* monoclinic NbSe$_{4}$Zr [P2/m]: r2SCAN+rVV10 Nb NQCC (absolute value) 47.0 MHz, highest Nb NQR frequency 7.76 MHz
* MgCrO4·5H2O [P-1]: r2SCAN+rVV10 formation energy relative to the convex hull 0.0 meV/atom, cohesive energy 4.03 eV/atom, ρ$_{calc}$ 2.08 g/cm3; vs observed: density = 1.954 g/cm³ (triclinic, from specific gravity)
* tetragonal BaGe$_{2}$PdRh [I-4m2], neutral Ge$_\text{Rh}$, vs. pure elements, 25 atoms/cell: vdW-DF2 (remark: doubtful: it includes the strain energy of another functional's geometry) defect formation enthalpy ΔH$_{f}$ 2.0 eV
* triclinic Al$_{4}$O$_{11}$Sc$_{4}$ [P1]: r2SCAN ρ$_{calc}$ 4.16 g/cm3, E$_{hull}$ (compound itself excluded from the hull) 93 meV/atom, cohesive energy 6.64 eV/atom
* tetragonal CdMgP$_{4}$Si$_{2}$ [I-4]: r2SCAN centre wavenumber of the strongest Raman band 189 cm^-1, percentage share of the strongest Raman line in the spectrum's area 43, differential Raman cross section per unit volume of the strongest line 470 ×10⁻⁹ per cm per sr, sum of the scattering efficiencies of all Raman lines 1100 ×10⁻⁹ per cm per sr, mean optical dielectric constant 8.64
* Sc2MnRh5B2 [P4/mbm]: r2SCAN (remark: metallic, and in good metals electrons carry most of the heat) B/G ratio 2.09, longitudinal acoustic velocity 6.18 km s⁻¹, transverse wave speed c$_{T}$ 3.34 km s⁻¹, Debye-averaged speed of sound 3.73 km s⁻¹, Debye temperature T$_{D}$ 469 K, lower limit of lattice thermal conductivity 1.3 W/m·K
* rhombohedral Ag$_{3}$SSe$_{3}$V [R3m], Se$_\text{i}$, at the allowed chemical potentials that minimize its formation energy: r2SCAN+rVV10 with HSE06 band edges E$_{form}$ at the VBM (q = +2) 1.50 eV, E$_{form}$ at the VBM (q = +1) 1.35 eV
* Sr$_{3}$P$_{2}$O$_{8}$(0001) on titanium dioxide (101) [P4$_{2}$/mnm]: r2SCAN+rVV10 work of separation W$_{sep}$ 0.569 J/m2, d$_{min}$ (film–substrate) 2.67 Å, interface dipole barrier -0.457 eV
* CaB2C2 [I4/mcm], electrons: HSE06+SOC largest ratio of power factor to scattering time at 300 K 8.5 ×10¹⁰ W/(m K² s), largest ratio of power factor to scattering time at 600 K 30 ×10¹⁰ W/(m K² s), largest ratio of power factor to scattering time at 900 K 66 ×10¹⁰ W/(m K² s)
* cubic Sb$_{4}$SnY$_{3}$ [Pm-3m]: r2SCAN+rVV10 (remark: doubtful: it includes the strain energy of another functional's geometry) enthalpy of mixing ΔH$_{mix}$ from the Fm-3m end members SnSb and YSb 72.03 meV/atom
* Sr2MgRuO6 [R-3]: r2SCAN magnetic ordering (Curie) temperature 184 K, mean-field ordering temperature 265 K, Curie–Weiss temperature 265 K, energy width of the spin-wave spectrum 116 meV
* monoclinic HfMg$_{2}$N$_{6}$Zr$_{3}$ [C2/m]: r2SCAN real part of the relative permittivity at 633 nm 0.45, ε$_{2}$ at 633 nm 1.2
* orthorhombic AgO$_{7}$S$_{2}$Ta [Cmcm], -1.6% (100) biaxial strain: r2SCAN+D3(BJ) calculated smallest direct gap 2.486 eV
* cubic As$_{4}$Ge$_{3}$ [Fd-3m]: PET-OMat-S (machine-learned potential) mean atomic volume 23 Å3/atom
* amorphous silicon tantalum oxide (Ta/(Si+Ta) = 0.44): a learned potential volumetric mass density 4.252 g/cm3, number density 63.019 atoms/nm³, average cation coordination number 4.528
* rhombohedral B$_{6}$GaMn$_{2}$ [R-3m]: WC net magnetic moment μ 0.5 μB/atom